Task: estimate the HSE06 result for beta-SrSi2.
Answer: DOS near EF (about ±0.2 eV) 0.258 states/eV per atom

Task: estimate the r2SCAN+rVV10 result for tetragonal PdNi8 (I4/mmm).
Answer: DOS near EF (about ±0.2 eV) 1.230 states/eV per atom, spin polarization near the Fermi level -77.27 % and largest atomic spin magnetic moment 0.832 μ_B